First-principles data

[DFT-r2SCAN] Ga4ZnNi (space group P4/mcc, No. 124): distance to the convex hull = 87 meV atom⁻¹, atomisation energy per atom = 3.01 eV per atom, total density of states (TDOS) at EF = 0.35 per eV per atom, Sommerfeld parameter γ from the bare DOS at EF = 4.98 mJ/(mol K²), calculated density = 7.28 g/cm3